DFT results

MgAg6Al (P4/mmm) / DFT-r2SCAN / elastic constant (C11): 157 GPa / elastic constant (C12): 49.4 GPa / elastic constant (C13): 91.1 GPa / elastic constant (C33): 116 GPa / elastic constant (C44): 50.4 GPa / elastic constant (C66): 10.2 GPa
C8H18N2O12Se2V2 (P-1) / r2SCAN+U+rVV10 / elastic constant (C45): 0.9 GPa / elastic constant (C46): 3.1 GPa / elastic constant (C56): 0.4 GPa
Sc2ZnB2 (Cmmm) / DFT-r2SCAN / elastic constant (C11): 339 GPa / elastic constant (C12): 54.2 GPa / elastic constant (C13): 49.3 GPa / elastic constant (C22): 144 GPa / elastic constant (C23): 100 GPa / elastic constant (C33): 219 GPa
La4NiBi2 (I4/mmm) / r2SCAN+rVV10 / elastic constant (C11): 79.6 GPa / elastic constant (C12): 25.7 GPa / elastic constant (C13): 34.3 GPa / elastic constant (C33): 104 GPa / elastic constant (C44): 18.2 GPa / elastic constant (C66): 26.0 GPa